DFT results

Fe3Rh3AsP2 (Pm) | DFT (PBE) (remark: another spin order may be lower) | net moment per formula unit: 6.27 μB
YAg (Pm-3m) | r2SCAN meta-GGA | total spin moment: 0.00 μB/formula unit
Fe2TeS6 (P42/mnm) | rSCAN (remark: another spin order may be lower) | total spin moment per formula unit: 6.02 μB
Pt$_3$In$_2$Al (P6/mmm) | r2SCAN meta-GGA | total magnetic moment: 0.00 μB per formula unit
Hg$_3$I (Fdd2) | r²SCAN+rVV10 | net moment: 0.00 μB/formula unit
YGaN$_2$ (Pmma) | r2SCAN meta-GGA | magnetic moment per formula unit: 0.00 μB
cubic NiRh$_2$O$_4$ | DFT (PBE) | net moment per formula unit: 2.00 μB
FeNi$_5$ (P$\bar{6}$2m) | HLE17 (remark: another spin order may be lower) | total spin moment per formula unit: 5.68 μB
VTe2 (P-3m1) | HSE06 hybrid DFT (remark: other calculations of this phase find no net moment) | net moment per formula unit: 1.55 μB
MnCo$_2$Ni$_9$ (P4/mmm) | DFT (PBEsol) | total moment μ$_{tot}$: 12.37 μB per formula unit
CaBi$_2$TiO$_6$ (R3) | HSE06 hybrid DFT | net moment: 0.00 μB/formula unit
Cs$_2$PbCl$_6$ (P$\bar{3}$m1) | r²SCAN+rVV10 | magnetic moment per formula unit: 0.00 μB
Bi$_3$PTe$_2$ (C2/c) | r²SCAN+rVV10 | net magnetic moment: 0.00 μB per formula unit
Li$_4$Ge (P2$_1$3) | r2SCAN meta-GGA | net moment per formula unit: 0.00 μB
CoAu$_5$Cu$_4$ (Imma) | DFT (PBE) (remark: another spin order may be lower) | total magnetic moment: 1.76 μB/formula unit
Ti$_7$Si$_3$ (I4) | r2SCAN meta-GGA | net magnetic moment: 0.00 μB per formula unit
MnS (Cmc2$_1$) | r²SCAN0 | total spin moment: 0.00 μB per formula unit
ZrTiAs (I4/mmm) | r2SCAN meta-GGA | total magnetic moment per formula unit: 0.00 μB
Li$_4$Cu$_7$S$_7$ (P3m1) | r2SCAN meta-GGA | magnetic moment: 0.00 μB per formula unit
MnFePtCo (Pmmm) | DFT (PBEsol) | total spin moment: 0.00 μB/formula unit
K$_2$BeS$_2$ (Ibam) | r²SCAN+rVV10 | net magnetic moment: 0.00 μB/formula unit
Sc3MoN4 (P2/c) | r²SCAN+rVV10 | net magnetic moment: 0.00 μB per formula unit
NaLaNb$_4$O$_{12}$ (I4/mmm) | r²SCAN+rVV10 | net moment per formula unit: 0.00 μB
Ca$_5$Ni$_9$Si$_4$ (R$\bar{3}$m) | r2SCAN meta-GGA | total magnetization per formula unit: 0.00 μ_B
Sr$_2$SiO$_4$ (I4/mmm) | DFT (PBE) | net moment per formula unit: 0.00 μB
MoOBr$_3$ (P4$_2$nm) | r²SCAN+U+rVV10 (remark: the magnetic order is undecided) | total magnetic moment: 1.0 μB/formula unit
V$_6$WMo (P4/mmm) | r2SCAN meta-GGA | total magnetic moment per formula unit: 0.00 μB
CoCu (P4/mmm) | DFT (PBE) | magnetic moment: 1.69 μB/formula unit
MgNiAl$_2$ (P4/mmm) | r2SCAN meta-GGA | total magnetic moment per formula unit: 0.00 μB
melilite-type Ba$_2$CoSi$_2$O$_7$ | r2SCAN meta-GGA | total magnetic moment: 0.00 μB per formula unit
La$_4$NiAl (P2$_1$/m) | r2SCAN meta-GGA | total spin moment: 0.42 μB/formula unit
AuInTe$_2$ (I$\bar{4}$2m) | r2SCAN meta-GGA | magnetic moment: 0.00 μB/formula unit